First-principles data

At the DFT (r2SCAN) level, La6Ag2N [P21/c] shows an energy above hull of 29 meV/atom, a cohesive energy of 4.24 eV/atom, a states at Fermi level of 0.89 per eV per atom, an unenhanced Sommerfeld coefficient of 18.90 mJ/(mol K²) and a density of 6.50 g/cm³.
According to DFT (r2SCAN), CoRuSn4 [I422] has an energy above hull of 86 meV/atom, a cohesive energy of 4.02 eV/atom, a states at Fermi level of 0.30 per eV per atom, an unenhanced Sommerfeld coefficient of 4.32 mJ/(mol K²), a density of 9.19 g/cm³ and a formation energy with spin-orbit coupling of -0.002 eV/atom.
At the r²SCAN+rVV10 level, K2Cu2AuI6 [C2/m] shows an energy above hull of 96 meV/atom, a cohesive energy of 2.69 eV/atom, a states at Fermi level of 0.21 per eV per atom, an unenhanced Sommerfeld coefficient of 5.6 mJ/(mol K²), a density of 4.94 g/cm³ and a formation energy with spin-orbit coupling of -0.611 eV/atom.
At the DFT (r2SCAN) level, Y6Co2Rh [C2/m] shows an energy above hull of 58 meV/atom, a cohesive energy of 4.63 eV/atom, a states at Fermi level of 0.71 per eV per atom, an unenhanced Sommerfeld coefficient of 15.03 mJ/(mol K²) and a density of 5.81 g/cm³.
At the r²SCAN+rVV10 level, Sb4Se3 [R-3m] shows an energy above hull of 21 meV/atom, a cohesive energy of 2.94 eV/atom, a states at Fermi level of 0.02 per eV per atom, an unenhanced Sommerfeld coefficient of 0.35 mJ/(mol K²), a density of 6.04 g/cm³ and a formation energy with spin-orbit coupling of -0.180 eV/atom.
At the r²SCAN+rVV10 level, Bi2In3S7 [Cmc21] shows an energy above hull of 124 meV/atom, a cohesive energy of 3.40 eV/atom, a states at Fermi level of 0.29 per eV per atom, an unenhanced Sommerfeld coefficient of 8.3 mJ/(mol K²), a density of 5.57 g/cm³ and a formation energy with spin-orbit coupling of -0.475 eV/atom.
According to DFT (r2SCAN), CrMnZn2 [Pm] has an energy above hull of 69 meV/atom, a cohesive energy of 2.44 eV/atom, a states at Fermi level of 0.40 per eV per atom, an unenhanced Sommerfeld coefficient of 3.72 mJ/(mol K²) and a density of 7.00 g/cm³.
At the DFT (r2SCAN) level, Sr2MgAg2Zn [Ibam] shows an energy above hull of 48 meV/atom, a cohesive energy of 2.29 eV/atom, a states at Fermi level of 0.62 per eV per atom, an unenhanced Sommerfeld coefficient of 8.70 mJ/(mol K²) and a density of 4.91 g/cm³.
At the DFT (r2SCAN) level, Sc3PtN [Pnma] shows an energy above hull of 19 meV/atom, a cohesive energy of 5.99 eV/atom, a states at Fermi level of 0.85 per eV per atom, an unenhanced Sommerfeld coefficient of 10.00 mJ/(mol K²), a density of 6.95 g/cm³ and a formation energy with spin-orbit coupling of -1.484 eV/atom.
According to DFT (r2SCAN), Ca2Ni4InSi3 [P-4m2] has an energy above hull of 108 meV/atom, a cohesive energy of 4.43 eV/atom, a states at Fermi level of 0.58 per eV per atom, an unenhanced Sommerfeld coefficient of 13.7 mJ/(mol K²) and a density of 5.31 g/cm³.
According to DFT (r2SCAN), MgRh2P [Pnma] has an energy above hull of 0.0 meV/atom, a cohesive energy of 4.78 eV/atom, a states at Fermi level of 0.37 per eV per atom, an unenhanced Sommerfeld coefficient of 3.48 mJ/(mol K²) and a density of 7.59 g/cm³.
At the DFT (r2SCAN) level, SrCa2Pd2 [C2/c] shows an energy above hull of 77 meV/atom, a cohesive energy of 3.35 eV/atom, a states at Fermi level of 0.50 per eV per atom, an unenhanced Sommerfeld coefficient of 5.85 mJ/(mol K²) and a density of 4.35 g/cm³.